Calculated properties

## SrPbMo$_{2}$O$_{8}$ (I$\bar{4}$, no. 82)
PBEsol results
unit-cell volume: 349.4 Å³
number of atoms in the cell: 24

## Y$_{2}$RuRhB$_{4}$ (P2$_{1}$/m, no. 11)
PBE results
cell volume V (16 atoms): 201.1 Å³

## Ag$_{2}$PbGeS$_{4}$ (Aem2, no. 39)
PBEsol results
volume of the unit cell: 759.8 Å³
number of atoms in the cell: 32
volume per atom: 23.74 Å³

## Sr3Ta2O8 (R-3m)
MACE-MPA-0 (machine-learned potential) results
conventional cell volume (hexagonal axes): 642.5 Å³
number of formula units Z: 3
volume per atom: 16.47 Å³

## CdMg$_{6}$S$_{7}$ (R3m, no. 160)
PBEsol results
cell volume (hexagonal axes): 960.5 Å³
number of formula units Z: 3
volume per atom: 22.87 Å³

## mercury(II) fluoride (P3m1, no. 156)
r²SCAN+rVV10 results
cell volume V: 124.4 Å³
number of formula units Z: 3
volume per atom: 13.82 Å³

## CsHgF (P4/nmm, no. 129)
HSE06 results
remark: doubtful: it relaxed to a cell whose proportions differ from the given one's by over 8%
conventional cell volume: 198.9 Å³
number of atoms in the cell: 6

## MnAlZrO$_{5}$ (P2$_{1}$/c, no. 14)
r²SCAN+U results
conventional cell volume: 327.0 Å³
number of formula units Z: 4
volume per atom: 10.22 Å³

## SrPtSb$_{2}$ (Cmmm, no. 65)
HSE06 results
cell volume: 217.6 Å³
number of atoms in the cell: 8

## PbCd$_{3}$Se$_{3}$S (Cm, no. 8)
PBEsol results
conventional cell volume: 471.4 Å³
number of formula units Z: 2

## IrPt2 (P-3m1)
r²SCAN-L results
cell volume (3 atoms): 45.90 Å³

## cadmium(II) chloride (P4$_{2}$/mnm, no. 136)
HSE06 results
cell volume (6 atoms): 155.1 Å³

## molybdenum (Im$\bar{3}$m, no. 229)
PBEsol results
volume of the unit cell (2 atoms): 30.71 Å³

## Ti2WMoS8 (Imm2)
LDA results
unit cell volume: 411.9 Å³
number of atoms in the cell: 24

## Pd$_{6}$Ge$_{2}$S (P$\bar{6}$2m, no. 189)
PET-OMat-S (machine-learned potential) results
volume of the unit cell: 137.5 Å³
number of atoms in the cell: 9
volume per atom: 15.27 Å³

## Fe$_{6}$CoSi (R$\bar{3}$m, no. 166)
r2SCAN results
unit cell volume (hexagonal axes, Z = 3): 275.3 Å³

## Lu$_{3}$Ni$_{11}$B$_{4}$ (P6/mmm, no. 191)
PBE results
volume of the conventional unit cell: 209.7 Å³
number of atoms in the cell: 18

## Mg$_{4}$Mo$_{2}$O$_{9}$ (C2/c, no. 15)
HSE06 results
unit-cell volume (60 atoms): 635.4 Å³

## HfZrSiGe (P21/m)
optB88-vdW results
unit cell volume: 145.8 Å³
number of formula units Z: 2

## NbW5Mo4 (P4/mmm)
r2SCAN results
unit cell volume (10 atoms): 159.7 Å³

## ZrNb$_{2}$Mn$_{3}$ (P4/mmm, no. 123)
r2SCAN results
cell volume V: 99.84 Å³
number of formula units Z: 1

## double perovskite Sr$_{2}$MnReO$_{6}$
r²SCAN+U results
unit cell volume: 255.8 Å³
number of formula units Z: 2

## Fe$_{2}$MnSb (Cmcm, no. 63)
r2SCAN results
cell volume (16 atoms): 236.2 Å³
volume per atom: 14.76 Å³

## Ta$_{2}$NbV$_{3}$N$_{6}$ (P$\bar{6}$, no. 174)
PET-OMat-S (machine-learned potential) results
conventional cell volume: 127.5 Å³
number of atoms in the cell: 12
volume per atom: 10.63 Å³

## Nb$_{3}$WC$_{2}$N$_{2}$ (Pmm2, no. 25)
PBEsol results
unit-cell volume (8 atoms): 85.01 Å³

## Ni$_{2}$AlSbO$_{6}$ (R3, no. 146)
r²SCAN+U results
unit-cell volume (hexagonal axes, Z = 3): 299.1 Å³

## ScInGaN$_{3}$ (P3m1, no. 156)
PBEsol results
cell volume V: 66.11 Å³
number of formula units Z: 1

## TaNbNi (P4/nmm, no. 129)
LAK results
unit cell volume: 97.41 Å³
number of atoms in the cell: 6

## Be$_{2}$PN$_{3}$ (Cmc2$_{1}$, no. 36)
r2SCAN results
volume of the unit cell (24 atoms): 187.4 Å³

## Zr$_{3}$Ni$_{2}$RhAl$_{3}$ (P$\bar{6}$2m, no. 189)
r2SCAN results
unit cell volume (9 atoms): 147.3 Å³
volume per atom: 16.37 Å³

## CoBe$_{12}$ (I4/mmm, no. 139)
r2SCAN results
conventional cell volume (Z = 2): 208.0 Å³
volume per atom: 8.000 Å³

## B32 LiCd
r2SCAN results
cell volume (16 atoms): 296.5 Å³